According to r²SCAN, CuAu3In in Pmmn has a volume of 18.4 Å³/atom.
According to r²SCAN, In2SiO5 in Pnnm has a volume of 14.3 Å³/atom.